Simulation summary

ThSbTe$_{2}$ in Amm2, no. 38 | rev-vdW-DF2 | ρ: 8.14 g cm⁻³ | signed distance to the hull of all other phases (positive above): 72 meV per atom | density of states at the Fermi level: 0.28 per eV per atom
LiBF$_{4}$ in I4$_{1}$/amd, no. 141 | r²SCAN | ρ: 2.72 g cm⁻³ | signed distance to the hull of all other phases (positive above): 36 meV per atom | cohesive energy (E$_{coh}$): 5.02 eV/atom [experiment: LiBF4 (P3121): density 1.967 g/cm³]